r²SCAN run on ordered Mg0.5Zn1.5Ag (Fmmm) finished: DOS at the Fermi level = 0.21 per eV per atom
HSE06 run on Ti0.625Zr0.375O2 (Pbca), random alloy finished: calculated E_g (with SOC) = 4.20 eV, calculated band gap bowing parameter = 1.10 eV
r²SCAN run on KYO2 (R-3m) finished: m*_DOS (electrons) = 1.6 m0, N_c at 300 K = 4.9e+19 cm^-3, energy of the next conduction band above the lowest one = 2.41 eV, hole effective mass = 2.3 m0, valence-band density-of-states effective mass = 5.1 m0, effective density of states for holes at T = 300 K = 2.9e+20 cm^-3
r²SCAN+U run on NaCa3MgFeSi4O14 (P1) finished: Mg quadrupolar coupling magnitude = 3.68 MHz, highest nuclear quadrupole resonance frequency of magnesium = 0.991 MHz, main component V_zz of the EFG tensor at Fe = 4.50 ×10²¹ V/m², η of the EFG at Fe = 0.20